{"formula": "Ba2InOsO6", "sg": "Fm-3m", "xc": "DFT (r2SCAN)", "isochoric heat capacity CV at T = 50 K [J/(mol K)]": 46, "isochoric heat capacity CV at T = 100 K [J/(mol K)]": 110, "isochoric heat capacity CV at T = 200 K [J/(mol K)]": 177, "isochoric heat capacity CV at T = 298 K [J/(mol K)]": 207, "isochoric heat capacity CV at T = 600 K [J/(mol K)]": 236, "isochoric heat capacity CV at T = 1000 K [J/(mol K)]": 244}
{"formula": "MoRu4Co3", "sg": "Cmm2", "xc": "PBEsol+DMFT", "electronic specific heat coefficient Cel/T [mJ/(mol K²)]": 36.592}
{"formula": "Ba2AgP", "sg": "R-3m", "xc": "r²SCAN+rVV10", "isochoric heat capacity CV at T = 50 K [J/(mol K)]": 58.4, "isochoric heat capacity CV at T = 100 K [J/(mol K)]": 82.4, "isochoric heat capacity CV at T = 200 K [J/(mol K)]": 94.4, "isochoric heat capacity CV at T = 298 K [J/(mol K)]": 97.2, "isochoric heat capacity CV at T = 600 K [J/(mol K)]": 99.2, "isochoric heat capacity CV at T = 1000 K [J/(mol K)]": 99.6}
{"formula": "SrGeSe2", "sg": "Pmc21", "xc": "r²SCAN+rVV10", "phonon entropy Sph(50 K) [J/(mol K)]": 22.4, "phonon entropy Sph(100 K) [J/(mol K)]": 63.2, "phonon entropy Sph(200 K) [J/(mol K)]": 122.0, "phonon entropy Sph(298 K) [J/(mol K)]": 160.0, "phonon entropy Sph(600 K) [J/(mol K)]": 228.4, "phonon entropy Sph(1000 K) [J/(mol K)]": 278.8}
{"formula": "Pd3AgAu2O6", "sg": "P2/m", "xc": "PBEsol+DMFT", "electronic specific heat coefficient Cel/T [mJ/(mol K²)]": 13.19}
{"formula": "Mn3Pd12Te", "sg": "P4/mmm", "xc": "DFT (r2SCAN)", "ΔE_hull [meV/atom]": 30, "energy of cohesion [eV atom⁻¹]": 4.14, "density of states at the Fermi level [per eV per atom]": 0.69, "γ_band [mJ/(mol K²)]": 25.9, "ρ [g/cm3]": 10.65, "E_form (SOC) [eV atom⁻¹]": -0.316}
{"formula": "MgAg2Zn9", "sg": "R-3m", "xc": "DFT (r2SCAN)", "ΔE_hull [meV/atom]": 13, "energy of cohesion [eV atom⁻¹]": 1.78, "density of states at the Fermi level [per eV per atom]": 0.18, "γ_band [mJ/(mol K²)]": 5.0, "ρ [g/cm3]": 7.49}
{"formula": "Ag2HgSiSe4", "sg": "I-42m", "xc": "r²SCAN, harmonic", "r2SCAN ratio of the top to the bottom of the first phonon gap (1 if gapless)": 1.17, "DFT-r2SCAN zero point energy [meV/atom]": 26.2, "S_vib(298 K, r2SCAN) [J/(mol K)]": 351.2}
{"formula": "HoOCl", "sg": "P4/nmm", "xc": "DFT (r2SCAN)", "isochoric heat capacity CV at T = 50 K [J/(mol K)]": 16.8, "isochoric heat capacity CV at T = 100 K [J/(mol K)]": 36.6, "isochoric heat capacity CV at T = 200 K [J/(mol K)]": 55.8, "isochoric heat capacity CV at T = 298 K [J/(mol K)]": 64.2, "isochoric heat capacity CV at T = 600 K [J/(mol K)]": 71.7, "isochoric heat capacity CV at T = 1000 K [J/(mol K)]": 73.8}
{"formula": "ZnNiSb2", "sg": "P-3m1", "xc": "PBEsol+DMFT", "electronic specific heat coefficient Cel/T [mJ/(mol K²)]": 4.172}
{"formula": "VSi", "sg": "P2_13", "xc": "PBEsol+DMFT", "electronic specific heat coefficient Cel/T [mJ/(mol K²)]": 2.774}
{"formula": "FeCu2Al4", "sg": "I4/mmm", "xc": "PBEsol+DMFT", "electronic specific heat coefficient Cel/T [mJ/(mol K²)]": 11.004}
{"formula": "Sc3Ag8", "sg": "C2/m", "xc": "DFT (r2SCAN)", "ΔE_hull [meV/atom]": 48, "energy of cohesion [eV atom⁻¹]": 3.38, "density of states at the Fermi level [per eV per atom]": 0.47, "γ_band [mJ/(mol K²)]": 12.1, "ρ [g/cm3]": 8.29}
{"formula": "Pd3Se", "sg": "Cmcm", "xc": "DFT (r2SCAN)", "ΔE_hull [meV/atom]": 20, "energy of cohesion [eV atom⁻¹]": 3.90, "density of states at the Fermi level [per eV per atom]": 0.26, "γ_band [mJ/(mol K²)]": 2.44, "ρ [g/cm3]": 9.93}
{"formula": "IrRh3In4", "sg": "Im-3m", "xc": "PBEsol+DMFT", "electronic specific heat coefficient Cel/T [mJ/(mol K²)]": 9.736}
{"formula": "Sr5Cu2Ga", "sg": "I4/mcm", "xc": "DFT (r2SCAN)", "ΔE_hull [meV/atom]": 40, "energy of cohesion [eV atom⁻¹]": 2.58, "density of states at the Fermi level [per eV per atom]": 0.65, "γ_band [mJ/(mol K²)]": 12.32, "ρ [g/cm3]": 3.94}